First-principles data

1. tetragonal Ga3N2P (I-4m2): LDA cell volume (12 atoms) 164.4 Å³
2. orthorhombic NiCu3 (Pmmm): PBE cell volume (4 atoms) 46.33 Å³, volume per atom 11.58 Å³
3. monoclinic Sr3MgHf2Zr2Sb8 (C2/m): r2SCAN cell volume 937.5 Å³, number of formula units Z 2, volume per atom 29.30 Å³
4. orthorhombic lithium thioantimonate (Li3SbS4) (Pban): r2SCAN+rVV10 cell volume 332.0 Å³, number of atoms in the cell 16
5. alpha-CsCl (Pm-3m): PET-MAD-S 1.6 (machine-learned potential) cell volume 70.93 Å³, number of atoms in the cell 2
6. rhombohedral germanium telluride: MACE-MPA-0 (machine-learned potential) cell volume (hexagonal axes, Z = 3) 171.6 Å³
7. tetragonal YCuBC (P4/nmm): PET-OMat-S (machine-learned potential) cell volume 100.8 Å³, number of atoms in the cell 8
8. trigonal SnIn4Te7 (P-3m1): rVV10 cell volume 390.8 Å³, number of formula units Z 1
9. trigonal MgHgTe2 (P3m1): r2SCAN cell volume 138.7 Å³, number of formula units Z 1
10. tetragonal HfTi2Al4 (I4/mmm): MS0 cell volume (14 atoms) 238.1 Å³, volume per atom 17.01 Å³
11. tetragonal sodium hydrosulfide (NaHS) (I4mm): LDA cell volume (6 atoms) 102.8 Å³
12. CsLi3Cl4 (Cmcm): r2SCAN cell volume 738.9 Å³, number of atoms in the cell 32
13. rhombohedral Tl3InO6 (R-3): r2SCAN+rVV10 cell volume (hexagonal axes) 859.8 Å³, number of atoms in the cell 60
14. LiOH (Ama2): PBE0 cell volume 92.69 Å³, number of formula units Z 4
15. Ca2Bi (I4/mmm): r2SCAN cell volume (Z = 4) 397.1 Å³
16. rhombohedral Ga2AlBAs4 (R3m): PBEsol cell volume (hexagonal axes, Z = 3) 491.1 Å³
17. tetragonal Zr8Ni3Ge (P422): r2SCAN cell volume 226.0 Å³, number of atoms in the cell 12
18. hexagonal Ti4Ga3 (P6/mmm): r2SCAN cell volume (Z = 1) 108.9 Å³, volume per atom 15.56 Å³
19. Ti25Pd27Sn26 (R3): r2SCAN cell volume (hexagonal axes) 4586 Å³, number of atoms in the cell 234
20. monoclinic MgZnSi2N4 (Pc): PET-MAD-S 1.6+D3(BJ) (machine-learned potential) cell volume (16 atoms) 165.3 Å³, volume per atom 10.33 Å³
21. orthorhombic Sc4As3S (Cmmm): PBEsol cell volume (Z = 2) 306.1 Å³
22. trigonal AlIn5N6 (P31m): MACE-MPA-0+D3(BJ) (machine-learned potential) cell volume (12 atoms) 176.7 Å³
23. Rb2Ce3O6 (C2/m): r2SCAN cell volume (22 atoms) 450.1 Å³
24. Ca3PCl3 (Cmmm): PET-OMat-S (machine-learned potential) cell volume 372.7 Å³, number of atoms in the cell 14
25. rhombohedral In2WO3 (R-3): r2SCAN cell volume (hexagonal axes, 108 atoms) 1746 Å³
26. Pt5Ga3 (Cmmm): r2SCAN cell volume 238.1 Å³, number of atoms in the cell 16
27. tetragonal Ca2CuAuO4 (P4/mmm): HISS cell volume 108.9 Å³, number of formula units Z 1, volume per atom 13.62 Å³
28. tetragonal LiZrCoPb (P4222): r2SCAN+rVV10 cell volume 266.0 Å³, number of formula units Z 4
29. cubic gold (Au) (Fm-3m): r2SCAN cell volume (4 atoms) 70.24 Å³
30. Bi2Te3 (R-3m): PET-OMAD-S+D3(BJ) (machine-learned potential) cell volume (hexagonal axes, 15 atoms) 473.2 Å³
31. CaMnN2 (R-3m): HSE06 cell volume (hexagonal axes) 129.1 Å³, number of formula units Z 3
32. orthorhombic In2AlBSb4 (Amm2): LDA cell volume 446.2 Å³, number of atoms in the cell 16